Computed values

r2SCAN + spin-orbit coupling gives holes in InGa7Sb8 (F-43m) (remark: The undoped crystal's own electrons and holes change the coefficient by 10 μV/K or more up to 10¹⁸ per cm³ at 300 K, up to 10¹⁹ at 600 K and up to 10¹⁹ at 900 K, and the second set's often at heavier doping and lower temperature too. Those values, of which some even have their sign reversed, hang on the gap, and on giving electrons and holes the same relaxation time. r2SCAN usually makes a gap too narrow. HSE06 gives these bands a gap of 0.42 eV) a Seebeck coefficient at 300 K (doping 1e+18 per cm³) of 178 μV/K, a Seebeck coefficient at 300 K (doping 1e+19 per cm³) of 196 μV/K and a Seebeck coefficient at 300 K (doping 1e+20 per cm³) of 67 μV/K.